## Ga0.1875Al0.8125As–Ga0.375Al0.625As heterointerface, coherently strained to (001)-oriented GaAs
HSE06 with spin–orbit coupling results
band offset CBM(Al0.625Ga0.375As) − CBM(Al0.8125Ga0.1875As): 0.101 eV
band offset VBM(Al0.8125Ga0.1875As) − VBM(Al0.625Ga0.375As): -0.114 eV
calculated band gap of Ga0.1875Al0.8125As: 1.967 eV
calculated band gap of Ga0.375Al0.625As: 1.955 eV

## Al0.875In0.125As–Al0.625Ga0.375As0.9375Sb0.0625 heterointerface, coherently strained to (001)-oriented GaAs
HSE06 with spin–orbit coupling results
band offset CBM(Al0.625Ga0.375As0.9375Sb0.0625) − CBM(In0.125Al0.875As): 0.134 eV
band offset VBM(In0.125Al0.875As) − VBM(Al0.625Ga0.375As0.9375Sb0.0625): -0.222 eV
calculated band gap of Al0.875In0.125As: 1.869 eV
calculated band gap of Al0.625Ga0.375As0.9375Sb0.0625: 1.781 eV

## In0.5625Al0.0625Ga0.375As–InP heterointerface, coherently strained to (001)-oriented InP
HSE06 with spin–orbit coupling results
band offset CBM(InP) − CBM(In0.5625Al0.0625Ga0.375As): 0.272 eV
band offset VBM(In0.5625Al0.0625Ga0.375As) − VBM(InP): 0.421 eV
calculated band gap of In0.5625Al0.0625Ga0.375As: 0.691 eV
calculated band gap of InP: 1.384 eV

## Ge0.0625Si0.9375–Ge0.1875Si0.8125 heterointerface, coherently strained to (001)-oriented Si0.75Ge0.25
HSE06 with spin–orbit coupling results
band offset CBM(Si0.8125Ge0.1875) − CBM(Si0.9375Ge0.0625): 0.098 eV
band offset VBM(Si0.9375Ge0.0625) − VBM(Si0.8125Ge0.1875): -0.069 eV
calculated band gap of Ge0.0625Si0.9375: 0.978 eV
calculated band gap of Ge0.1875Si0.8125: 1.007 eV